First-principles data

| Crystal | Theory | Constant-pressure heat capacity at 300 K [J/(mol K)] | Specific heat (300 K) [kJ/(kg K)] | C_el [J/(mol K)] | experimental value |
|---|---|---|---|---|---|
| AlB2-type niobium diboride (NbB2) | r2SCAN | 50.4 | 0.441 | 0.6 | heat capacity 48 J/(mol K) (hexagonal) |